PdAg6Zn10 (P-31m) | r²SCAN | reflectance (450 nm): 69 % | reflectance (550 nm): 68 % | reflectance (633 nm): 76 % | reflectance (650 nm): 76 %
BaSr5 (C2/m) | r²SCAN | energy of formation: -0.02 eV/atom
Er3BeCrS7 (P6_3) | r²SCAN | rms displacement at 298 K (Er, c): 0.087 Å | rms displacement at 298 K (Er, perpendicular to c): 0.089 Å | rms displacement at 298 K (Be, c): 0.086 Å | rms displacement at 298 K (Be, perpendicular to c): 0.097 Å | rms displacement at 298 K (Cr, c): 0.073 Å | rms displacement at 298 K (Cr, perpendicular to c): 0.075 Å
Ag2Sc2HfS6 (P-31m), electrons | r2SCAN + spin-orbit coupling (remark: The undoped crystal's own electrons and holes change the coefficient by 10 μV/K or more up to 10¹⁸ per cm³ at 900 K, and the second set's often at heavier doping and lower temperature too. Those values hang on the gap, and on giving electrons and holes the same relaxation time. r2SCAN usually makes a gap too narrow. HSE06 gives these bands a gap of 1.82 eV) | highest power factor over relaxation time (300 K): 13 ×10¹⁰ W/(m K² s) | highest power factor over relaxation time (600 K): 34 ×10¹⁰ W/(m K² s) | highest power factor over relaxation time (900 K): 56 ×10¹⁰ W/(m K² s)
Ba5In4Sb6 (Pmmn) | r²SCAN | electronic permittivity: 12.24
KAgOsBr6 (P312) | r2SCAN+rVV10 | energy above hull: 65 meV/atom | cohesive energy: 3.01 eV/atom | density: 4.77 g/cm³ | formation energy with spin-orbit coupling: -0.621 eV/atom
NbMoO5 (Amm2), at 2 GPa | LDA | density of states within about 0.2 eV of the Fermi level: 0.401 states/eV per atom | spin polarisation near the Fermi level: 1.27 % | largest spin moment on one atom: 0.129 μB
La2Fe5B4 (C2/m) | r2SCAN + spin-orbit coupling | magnetic anisotropy constant: 0.14 MJ/m³ | magnetic anisotropy energy: 0.025 meV per magnetic atom | magnetic anisotropy field: 0.42 T | magnetic hardness parameter: 0.51 | bound on the energy product: 130 kJ/m³ | spin magnetisation: 0.81 T